Simulation summary

As6 Ti5 (space group C2/m) was studied in r²SCAN, where its volumetric mass density equals 5.67 g/cc, its cohesion energy equals 4.61 eV atom⁻¹ and its N(E$_{F}$) equals 0.504 per eV per atom.
Ga8S9 (space group P-3m1) was studied in r²SCAN, where its magnetic moment per atom equals 0.00 μB per atom.